DFT results

FeIn$_{2}$SbO$_{7}$ (#74), 121Sb Mössbauer spectroscopy
functional: r²SCAN
isomer shift (IS) at the Sb site relative to InSb: 8.31 mm/s
Mössbauer quadrupole coupling of antimony: -4.33 mm/s
principal EFG component V$_{zz}$ at the Sb site: 9.87 ×10²¹ V/m²
quadrupole asymmetry parameter for antimony: 0.35

EuMn$_{2}$Sb$_{2}$ (#164), 121Sb Mössbauer spectroscopy
functional: r²SCAN+rVV10
isomer shift (IS) at the Sb site relative to InSb: 1.66 mm/s
quadrupole asymmetry parameter for antimony: 0.00

TaNb$_{6}$Sb (#200), 121Sb Mössbauer spectroscopy
functional: r²SCAN
isomer shift (IS) at the Sb site relative to InSb: 2.94 mm/s
Mössbauer quadrupole coupling of antimony: 0.00 mm/s

CsRbNaSb (#164), 121Sb Mössbauer spectroscopy
functional: r²SCAN+rVV10
isomer shift (IS) at the Sb site relative to InSb: 0.95 mm/s
Mössbauer quadrupole coupling of antimony: 0.79 mm/s
principal EFG component V$_{zz}$ at the Sb site: -1.79 ×10²¹ V/m²
quadrupole asymmetry parameter for antimony: 0.00

NbSbTe$_{4}$ (#36), 121Sb Mössbauer spectroscopy
functional: r²SCAN+rVV10
isomer shift (IS) at the Sb site relative to InSb: -3.02 mm/s
Mössbauer quadrupole coupling of antimony: -4.98 mm/s
principal EFG component V$_{zz}$ at the Sb site: 11.4 ×10²¹ V/m²
quadrupole asymmetry parameter for antimony: 0.85

Ni2ScSbO6 (R3), 121Sb Mössbauer spectrum
functional: r²SCAN
isomer shift (IS) at the Sb site relative to InSb: 7.52 mm/s
Mössbauer quadrupole coupling of antimony: -0.59 mm/s
principal EFG component V$_{zz}$ at the Sb site: 1.34 ×10²¹ V/m²
quadrupole asymmetry parameter for antimony: 0.00

RhSbTe (#29), 121Sb Mössbauer spectroscopy
functional: r²SCAN
isomer shift (IS) at the Sb site relative to InSb: -0.39 mm/s
Mössbauer quadrupole coupling of antimony: -13.15 mm/s
principal EFG component V$_{zz}$ at the Sb site: 30.0 ×10²¹ V/m²
quadrupole asymmetry parameter for antimony: 0.02

BiNiSbO$_{6}$ (#102), 121Sb Mössbauer spectroscopy
functional: r²SCAN
isomer shift (IS) at the Sb site relative to InSb: 7.87 mm/s
Mössbauer quadrupole coupling of antimony: 2.31 mm/s
principal EFG component V$_{zz}$ at the Sb site: -5.26 ×10²¹ V/m²
quadrupole asymmetry parameter for antimony: 0.23

K$_{4}$SnSb$_{2}$F$_{14}$ (#2), 121Sb Mössbauer spectroscopy
functional: r²SCAN
isomer shift (IS) at the Sb site relative to InSb: -5.67 mm/s
Mössbauer quadrupole coupling of antimony: 14.84 mm/s
principal EFG component V$_{zz}$ at the Sb site: -33.8 ×10²¹ V/m²
quadrupole asymmetry parameter for antimony: 0.34

NaCu$_{2}$SbCl$_{6}$ (#148), 121Sb Mössbauer spectroscopy
functional: r²SCAN+rVV10
isomer shift (IS) at the Sb site relative to InSb: -10.58 mm/s
Mössbauer quadrupole coupling of antimony: 0.61 mm/s
principal EFG component V$_{zz}$ at the Sb site: -1.39 ×10²¹ V/m²
quadrupole asymmetry parameter for antimony: 0.00

BaCaAg$_{2}$Sb$_{2}$ (#164), 121Sb Mössbauer spectroscopy
functional: r²SCAN+rVV10
isomer shift (IS) at the Sb site relative to InSb: 1.51 mm/s
Mössbauer quadrupole coupling of antimony: 5.22 mm/s
principal EFG component V$_{zz}$ at the Sb site: -11.9 ×10²¹ V/m²
quadrupole asymmetry parameter for antimony: 0.00

Au$_{3}$Bi$_{5}$Sb (#157), 121Sb Mössbauer spectroscopy
functional: r²SCAN+rVV10
isomer shift (IS) at the Sb site relative to InSb: -2.10 mm/s
Mössbauer quadrupole coupling of antimony: -0.99 mm/s
principal EFG component V$_{zz}$ at the Sb site: 2.25 ×10²¹ V/m²
quadrupole asymmetry parameter for antimony: 0.00

PdSbTe$_{4}$ (#10), 121Sb Mössbauer spectroscopy
functional: r²SCAN+rVV10
isomer shift (IS) at the Sb site relative to InSb: -3.80 mm/s
Mössbauer quadrupole coupling of antimony: -2.33 mm/s
principal EFG component V$_{zz}$ at the Sb site: 5.31 ×10²¹ V/m²
quadrupole asymmetry parameter for antimony: 0.83

K$_{3}$CeSb$_{2}$Te$_{6}$ (#12), 121Sb Mössbauer spectroscopy
functional: r²SCAN+rVV10
isomer shift (IS) at the Sb site relative to InSb: -7.28 mm/s
Mössbauer quadrupole coupling of antimony: 0.73 mm/s
principal EFG component V$_{zz}$ at the Sb site: -1.67 ×10²¹ V/m²
quadrupole asymmetry parameter for antimony: 0.07

Tl2CeSb2S6 (C2/m), 121Sb Mössbauer spectrum
functional: r²SCAN+rVV10
isomer shift (IS) at the Sb site relative to InSb: -8.36 mm/s
Mössbauer quadrupole coupling of antimony: 0.71 mm/s
principal EFG component V$_{zz}$ at the Sb site: -1.61 ×10²¹ V/m²
quadrupole asymmetry parameter for antimony: 0.39

SrRuRhSb2 (I-4m2), 121Sb Mössbauer spectrum
functional: r²SCAN
isomer shift (IS) at the Sb site relative to InSb: 1.24 mm/s
Mössbauer quadrupole coupling of antimony: -4.72 mm/s
principal EFG component V$_{zz}$ at the Sb site: 10.8 ×10²¹ V/m²
quadrupole asymmetry parameter for antimony: 0.61